Computed values

## 2H delafossite CuAlO2
LDA results
remark: doubtful: it includes the strain energy of another functional's geometry
E_form: -2.37 eV/atom

## YNi2B2C (I4/mmm, no. 139), V(C) (q = 0) defect, under carbon-rich conditions
r2SCAN results
E_f: 0.70 eV

## Ba3Hf3Sb2P4 (P-1, no. 2)
optB86b-vdW results
DOS near EF (about ±0.4 eV): 0.274 states/eV per atom

## CuMgO2 (P21/m)
r2SCAN results
compression modulus: 121 GPa

## Ti3Zn2Sn (Cmmm)
r2SCAN results
total magnetic moment per atom: 0.00 μ_B/atom

## BaSi6N8 (Imm2, no. 44)
r2SCAN results
remark: signs depend on the cell's orientation
second-order nonlinear coefficient d33: -5.11 pm/V
second-order nonlinear coefficient d32: 0.77 pm/V
second-order nonlinear coefficient d31: 0.67 pm/V

## chalcopyrite-type ZnSnP2
r2SCAN results
electronic contribution to the dielectric constant: 10.6
ε0 − ε∞: 2.25
refractive index: 3.25
birefringence δ: 0.004
reflectivity below the band gap: 0.280
electronic polarizability: 16.4 Å³ per formula unit
experiment: electronic permittivity 8.08 (chalcopyrite, 300 K)

## Ni3B7O13I (F-43c, no. 219)
r²SCAN+U shifted to the HSE06 gap results
long-wavelength refractive index: 1.91
electronic contribution to the dielectric constant: 3.66
real refractive index (589 nm): 1.96
Abbe's number: 22
absorption threshold for vertical transitions at α = 1 μm⁻¹: 4.01 eV
calculated absorption threshold measured from the band-gap energy: 0.00 eV